Calculated properties

Q: What does PET-OMat-S (machine-learned potential) give for WVO4 [Cmmm] (remark: doubtful: it relaxed to a cell whose proportions differ from the given one's by over 8%)?
A: The volume of the unit cell (Z = 2) is 137.6 Å³.

Task: estimate the DFT-HSE06 result for NaOTl [R-3m].
Answer: conventional cell volume (hexagonal axes) 347.8 Å³, number of formula units Z 6 and volume per atom 19.32 Å³